Calculated properties

DFT-PBEsol gives ScV2Ga4 (space group I4/mmm) a volume of the unit cell of 210.6 Å³ and a number of atoms in the cell of 14.

DFT-HSE06 predicts that monoclinic SrO4 (strontium superoxide) (space group C2/c) has a cell volume (Z = 4) of 256.9 Å³.